First-principles data

formula  space group  case  functional  remark  result
InGa3O6  Cm  interstitial H  DD-RSH-CAM  The perfect crystal gains by a distortion that a defect or a carrier set off in another calculation, so it is probably unstable at 0 K, and these numbers are for the undistorted form  transition level above valence band (+1/0) 4.66 eV; transition level below conduction band (+1/0) 0.02 eV
BaSiS$_{3}$  C2/c, no. 15  -  HSE06  -  theoretical band gap 3.83 eV